Calculated properties

α-ScO(OH) (Pnma) was studied in DFT-r2SCAN, where its mean Bader charge on scandium atoms equals 2.12 e, its mean Bader charge on oxygen atoms equals -1.37 e and its mean Bader charge on hydrogen atoms equals 0.62 e.